{"compound": "Mg5Hg2Se7", "space_group": "R3m", "system": "in the unit cell of Cd5Hg2Se7", "method": "DFT (PBEsol)", "electron effective mass [m_e]": 0.08}
{"compound": "CaZrIrAl", "space_group": "F-43m", "method": "HSEsol", "remark": "doubtful", "electron effective mass [m_e]": 0.30}